Formula	Space group	Theory	Computed band gap with SOC [eV]
BaSr3Ir2	C2/m	r2SCAN+rVV10	0.00